- PdFe₂I₈ (C2/m): r²SCAN+U+rVV10 electron density of states mass 5.0 m_e, effective density of conduction states at 300 K 2.8e+20 per cm³, distance to the next conduction band of its spin 0.08 eV, hole mass 3.3 m_e, hole density of states mass 8.1 m_e, effective density of valence states at 300 K 5.8e+20 per cm³
- C16H18NPS2 (P-1): HSE06 computed least direct gap 3.52 eV, computed band gap with spin-orbit coupling 3.50 eV